First-principles data

ThCeBa2S6 (space group P21/c); r²SCAN+rVV10; nearest neighbours (Ce–S): 2.70 Å; nearest neighbours (Th–S): 2.75 Å; nearest neighbours (Ba–S): 3.14 Å
NbI5 (space group P21/c); r²SCAN+rVV10; nearest neighbours (Nb–I): 2.64 Å
Tl2EuNa (space group Fm-3m); r²SCAN; nearest neighbours (Eu–Tl): 3.33 Å; nearest neighbours (Na–Tl): 3.33 Å
MgAgKCl6 (space group C2); r²SCAN+rVV10; nearest neighbours (Ag–Cl): 2.34 Å; nearest neighbours (Mg–Cl): 2.37 Å; nearest neighbours (K–Cl): 3.07 Å
Ca10CO27P6 (space group P1); r²SCAN; nearest neighbours (C–O): 1.26 Å; nearest neighbours (P–O): 1.53 Å; nearest neighbours (Ca–O): 2.28 Å
ZnMgSi (space group Pnma); r²SCAN; nearest neighbours (Zn–Si): 2.49 Å; nearest neighbours (Mg–Si): 2.69 Å
Ni2TaTe2S (space group P21/m); r²SCAN+rVV10; nearest neighbours (Ni–S): 2.24 Å; nearest neighbours (Ta–S): 2.34 Å; nearest neighbours (Ni–Ni): 2.49 Å; nearest neighbours (Ni–Te): 2.51 Å
Cu4PdLa (space group P-6m2); r²SCAN; nearest neighbours (Cu–Cu): 2.53 Å; nearest neighbours (Pd–Cu): 2.59 Å; nearest neighbours (La–Pd): 2.99 Å
PrHBrCl (space group R3m); r²SCAN+rVV10; nearest neighbours (Pr–H): 2.30 Å; nearest neighbours (Pr–Cl): 2.90 Å; nearest neighbours (H–Br): 3.02 Å
ScHgCsBr6 (space group P312); r²SCAN+rVV10; nearest neighbours (Sc–Br): 2.66 Å; nearest neighbours (Hg–Br): 2.81 Å; nearest neighbours (Cs–Br): 3.56 Å
CoRhPt (space group C2/m); r²SCAN; nearest neighbours (Co–Co): 2.52 Å; nearest neighbours (Co–Rh): 2.54 Å; nearest neighbours (Co–Pt): 2.61 Å
Ba6Ge2NF (space group P21/c); r²SCAN+rVV10; nearest neighbours (Ba–N): 2.69 Å; nearest neighbours (Ba–F): 2.85 Å; nearest neighbours (Ba–Ge): 3.31 Å
MgNiCuZn (space group F-43m); r²SCAN; nearest neighbours (Mg–Cu): 2.56 Å; nearest neighbours (Mg–Ni): 2.56 Å; nearest neighbours (Ni–Zn): 2.56 Å
Pt6Ca2GeP (space group Pmmn); r²SCAN; nearest neighbours (Pt–P): 2.29 Å; nearest neighbours (Pt–Ge): 2.47 Å; nearest neighbours (Ca–Pt): 3.06 Å
Ga3Zn3Pd2Rh (space group P-62m); r²SCAN; nearest neighbours (Rh–Ga): 2.53 Å; nearest neighbours (Pd–Ga): 2.57 Å; nearest neighbours (Pd–Zn): 2.69 Å
AlPdLi2 (space group F-43m); r²SCAN; nearest neighbours (Li–Al): 2.63 Å; nearest neighbours (Li–Li): 2.63 Å; nearest neighbours (Li–Pd): 2.63 Å